1. Cs3Dy2YS6 (C2/m): r²SCAN+rVV10 m_e* along a 0.44 m₀, effective electron mass in the b direction 0.44 m₀, effective electron mass along c* 0.56 m₀
2. La2MgS4 (I-42d): r2SCAN meta-GGA ab-plane effective electron mass 1.1 m₀, electron m* (∥ c) 0.93 m₀
3. CdO6PbTe (No. 163): r2SCAN meta-GGA ab-plane effective electron mass 0.22 m₀, electron m* (∥ c) 0.27 m₀
4. Cm2Ti2O5S2 (No. 139): r2SCAN meta-GGA ab-plane effective electron mass 0.63 m₀